Computed values

Within r²SCAN, hexagonal V4AuAlC2 (No. 187) is found to have a cell volume V of 96.90 Å³, a number of atoms in the cell of 8 and a volume per atom of 12.11 Å³.
Within GGA-PBEsol, rhombohedral silver indium ditelluride (No. 160) is found to have a cell volume V (hexagonal axes) of 399.0 Å³ and a number of atoms in the cell of 12.
BaSrBiNbO6 (P222) was studied in r²SCAN, where its cell volume V equals 615.6 Å³, its number of atoms in the cell equals 40 and its volume per atom equals 15.39 Å³.
tetragonal Co2PtNi (No. 139) was studied in EAM (force field), where its cell volume V (8 atoms) equals 93.93 Å³.
Within r²SCAN, La3In2Ge4 (C2/m) is found to have a cell volume V (Z = 2) of 455.2 Å³.
orthorhombic AlBNSb (No. 25) was studied in MS-B86bl, where its cell volume V equals 58.64 Å³ and its number of atoms in the cell equals 4.
tetragonal IrCo2NiGe4 (No. 123) was studied in PET-OMat-S (machine-learned potential), where its cell volume V (Z = 1) equals 106.4 Å³ and its volume per atom equals 13.29 Å³.
tetragonal Au2WTe4 (No. 121) was studied in r2SCAN+rVV10, where its cell volume V equals 421.7 Å³ and its number of atoms in the cell equals 14.
hexagonal dicobalt silicide (No. 194) was studied in GFN1-xTB (tight binding), where its cell volume V equals 65.54 Å³ and its number of atoms in the cell equals 6.
rhombohedral LiSn2As2 (No. 166) was studied in PBE+D3, where its cell volume V (hexagonal axes, Z = 3) equals 338.1 Å³.
hexagonal PtSn was studied in PET-MAD-S 1.6 (machine-learned potential), where its cell volume V (4 atoms) equals 81.05 Å³.
Within GGA-PBE, CuAu-I ordered InGaAs2 (P-4m2) is found to have a cell volume V of 108.4 Å³ and a number of formula units Z of 1.